Calculated properties

1. molybdenite (molybdenum disulfide) (space group P6$_{3}$/mmc), H interstitial defect adjacent to a substitutional O impurity at the S site: HSE06 (remark: shallow levels aren't counted) highest stable charge 1 e, lowest stable charge 0 e
2. Li3AuSe2 (space group R-3c): PBEsol bulk modulus 35 GPa